crystal & symmetry & system & method & remark & result & experiment \\
\hline
Ga$_{2}$Al$_{2}$As$_{3}$Sb & Cmm2 & - & MN15 & - & calculated band-gap energy 2.34 eV & - \\
Sr$_{2}$Zn$_{2}$O$_{2}$SeS & P3m1 & N$_{Se}$ defect & r2SCAN with HSE06 band edges & further charges may be stable & ZPL position for electron capture by a center of charge 0 2.13 eV; lattice relaxation energy for electron capture by the 0 charge state 0.99 eV; mean phonon energy of the q → q − 1 electron-capture transition with q = 0 32 meV; lower limit of the Huang-Rhys parameter for electron capture at q = 0 31.4; classical barrier for nonradiative electron capture in the 0 charge state 0.33 eV; free-to-bound emission peak (radiative electron capture, initial q = 0) 1.14 eV & - \\
V$_{6}$W$_{5}$Cr & Immm & - & r2SCAN meta-GGA & - & shear modulus 74.5 GPa; Young's modulus E 201 GPa; Poisson's ratio 0.35; volumetric mass density 12.5 g cm⁻³; hydrostatic bulk modulus 223 GPa; universal anisotropy factor A$_{U}$ 0.51 & - \\
Ag(111)–rock salt-type KBr(001) interface & - & - & r2SCAN+rVV10 & this method failed a lab check: a work of adhesion's change between two substrates & interfacial work of separation 0.380 J/m2; adhesion energy W$_{ad}$ (capped at twice the metal's surface energy) 0.383 J/m2; contact angle 134 deg & - \\
YRhIn & Pnma & - & r2SCAN meta-GGA & - & free-carrier plasma energy without interband screening 3.68 eV; minimum principal-axis bare plasma energy ħω_p,min 2.35 eV; lowest plasmon frequency 13.14 eV; solar absorptance of an opaque sample 42 %; T$_{vis}$ of a 10 nm film 22 %; hyperbolic bandwidth 0.00 eV & - \\
Ga$_{6}$AlSn & P4/mmm & - & r2SCAN meta-GGA & - & N(E$_{F}$) including spin-orbit coupling 0.37 per eV per atom & - \\
HfZnIn & P$\bar{6}$m2 & - & r2SCAN meta-GGA & - & size of the Zn NMR quadrupolar coupling C$_{Q}$ 3.47 MHz; highest nuclear quadrupole resonance frequency of zinc 1.04 MHz; electric field gradient V$_{zz}$ at In 8.04 ×10²¹ V/m²; η$_{Q}$(In) 0.00; size of the In NMR quadrupolar coupling C$_{Q}$ 150 MHz; highest nuclear quadrupole resonance frequency of indium 25.0 MHz & - \\
KPbRhO$_{4}$ & Imma & - & HSE06 hybrid DFT & - & calculated band-gap energy 1.56 eV & - \\
Ti$_{3}$Cu$_{2}$Al$_{4}$ & C2/m & - & r2SCAN meta-GGA & - & calculated band-gap energy 0.00 eV & - \\
wurtzite AlN & P63mc & - & HSE06+D3 & - & calculated band-gap energy 5.83 eV & band gap = 6.2 eV (2H, 300 K) \\
GaVO$_{4}$(110) & C222$_{1}$ & on: cation & r2SCAN+U & - & ΔE$_{ads}$(H$_{2}$O) at a metal/metalloid cation site -1.24 eV; ΔE$_{ads}$(NH$_{3}$) at a metal/metalloid cation site -1.76 eV; relative energy of adsorption ΔE$_{ad}$(H$_{2}$O) − ΔE$_{ad}$(NH$_{3}$) at a surface metal or metalloid ion 0.52 eV & - \\
KMnP & P4/nmm & - & r2SCAN+rVV10 & - & B/G 1.45; longitudinal sound velocity 4.63 km/s; v$_{t}$ 2.78 km/s; mean acoustic wave velocity 3.07 km/s; Debye temp. 325 K; lower limit of lattice thermal conductivity 0.72 W m-1 K-1 & - \\
GdZnGa(10$\bar{1}$2) & P6$_{3}$/mmc & terminated by ZnGa over 2 Gd & r2SCAN meta-GGA & - & surface formation energy 1.16 J/m2 & - \\
Ag$_{2}$SbTeSe$_{2}$ & Cmc2$_{1}$ & - & r2SCAN+rVV10 & - & electronic DOS at the Fermi energy 0.45 per eV per atom & - \\
KTlBr$_{4}$(010) & Pnna & terminated by half a layer of K over Br, from the bulk band edges & r2SCAN+rVV10 & - & surface ionization energy 6.34 eV & - \\
Sr$_{2}$Mg$_{2}$Au & C2/c & - & r2SCAN meta-GGA & metallic, and in good metals electrons carry most of the heat & B/G 2.70; longitudinal sound velocity 3.09 km/s; v$_{t}$ 1.54 km/s; mean acoustic wave velocity 1.73 km/s; Debye temp. 164 K; lower limit of lattice thermal conductivity 0.35 W m-1 K-1 & - \\